{"compound": "monoclinic RbFe(SeO4)2", "space_group": "C2/m, no. 12", "method": "r2SCAN", "heat of formation [eV atom⁻¹]": -1.11}
{"compound": "cubic Ta6BeGe", "space_group": "Pm-3, no. 200", "method": "r2SCAN", "heat of formation [eV atom⁻¹]": -0.01}
{"compound": "monoclinic FeCrBr4", "space_group": "Pc, no. 7", "method": "r²SCAN+U+rVV10", "computed energy band gap [eV]": 1.14}
{"compound": "cubic niobium carbide", "method": "r2SCAN", "integrated solar absorptance A_sol of an optically flat surface [%]": 38, "quasi-static Q_LSPR (−ε1/ε2) at 633 nm": 0.20, "reflectivity at 633 nm [%]": 47, "T_vis (daylight, 10 nm thick film) [%]": 41, "reflectance difference between polarizations at 633 nm [points]": 0, "ωp,mid/ωp,max (principal values)": 1}